{"formula": "Ca6SnGeO2", "sg": "I4/mmm", "xc": "PBEsol", "cell volume (20 atoms) [Å³]": 422.9, "volume per atom [Å³]": 21.14}
{"formula": "breithauptite (NiSb)", "sg": "P63/mmc", "xc": "revTPSS", "cell volume [Å³]": 68.32, "number of formula units Z": 2}
{"formula": "Sr3ZnN2O", "sg": "P4/mmm", "xc": "MACE-MPA-0+D3(BJ) (machine-learned potential)", "cell volume [Å³]": 126.3, "number of formula units Z": 1, "volume per atom [Å³]": 18.04}
{"formula": "Ca2Pd2Be", "sg": "Immm", "xc": "r2SCAN", "cell volume (10 atoms) [Å³]": 199.9}
{"formula": "NaGaGe", "sg": "P63/mmc", "xc": "r2SCAN", "cell volume (Z = 2) [Å³]": 140.5}
{"formula": "LiHg2", "sg": "P6/mmm", "xc": "SevenNet-0 (machine-learned potential)", "cell volume [Å³]": 69.04, "number of atoms in the cell": 3}
{"formula": "LaYIr2B2N2", "sg": "P4mm", "xc": "LDA", "cell volume [Å³]": 105.3, "number of atoms in the cell": 8, "volume per atom [Å³]": 13.16}
{"formula": "Al4SbAs3", "sg": "P-43m", "xc": "PBE+D3(BJ)", "cell volume [Å³]": 197.1, "number of formula units Z": 1, "volume per atom [Å³]": 24.64}
{"formula": "TmBr3", "sg": "R-3", "xc": "PBE", "cell volume (hexagonal axes, 24 atoms) [Å³]": 965.0, "volume per atom [Å³]": 40.21}
{"formula": "Pb2Ca2SbBiSe", "sg": "I4mm", "xc": "HSE06", "cell volume [Å³]": 477.5, "number of formula units Z": 2}
{"formula": "RhSb", "sg": "P63/mmc", "xc": "HSE06", "cell volume [Å³]": 75.22, "number of formula units Z": 2, "volume per atom [Å³]": 18.80}
{"formula": "Ga4TeSeS2", "sg": "Amm2", "xc": "r2SCAN", "cell volume (32 atoms) [Å³]": 763.5, "volume per atom [Å³]": 23.86}